## BaNi₄Si₁₂ (space group Im3̄)
r²SCAN results
free-carrier plasma frequency: 3.19 eV
RMS Fermi velocity: 4.09 ×10⁵ m/s
ρ_0λ product: 21.7 ×10⁻¹⁶ Ω m²

## CaFe₄Ga₈ (space group I4/mmm)
r²SCAN results
free-carrier plasma frequency: 4.24 eV
RMS Fermi velocity: 4.63 ×10⁵ m/s
ρ_0λ product: 14.6 ×10⁻¹⁶ Ω m²
minimum plasma energy ħω_p: 3.70 eV
ħω_p (max): 4.48 eV
resistivity scaling figure of merit ρλ for the best axis: 13.4 ×10⁻¹⁶ Ω m²